W–Si glass (70 at.% W and 30 at.% Si)
functional: r²SCAN
remark: a learned potential made the glass
KG electrical resistivity at 300 K: 173 μΩ-cm